When Zr5GaSn3 in P63/mcm is calculated with ab initio molecular dynamics (r2SCAN, at a learned potential's melting point), the latent heat of fusion (AIMD) is 414.9 kJ/mol, the volume expansion on melting ΔV/Vs is 9.6 %, the volume of the solid at the calculated melting point from ab initio molecular dynamics is 23.17 Å³ per atom, the DFT-MD liquid density ρL at the computed Tm is 6.41 g/cc, the mean self-diffusion coefficient D of the liquid at the calculated melting temperature from ab initio molecular dynamics is 3.2 10⁻⁵ cm²/s and the liquid-phase Fermi-level DOS from first-principles molecular dynamics at the computed melting point is 0.90 per eV and atom.
When La3NiIr2Sn3 in P-62m is calculated with r2SCAN meta-GGA, the E above hull is 2 meV/atom, the crystal binding energy relative to isolated atoms is 5.30 eV atom⁻¹, the DOS at the Fermi level is 0.43 per eV per atom, the Sommerfeld constant without mass enhancement is 9.18 mJ/(mol K²), the crystallographic density Dx is 9.88 g/cc and the formation energy E_f calculated with spin–orbit coupling (SOC) is -0.792 eV atom⁻¹.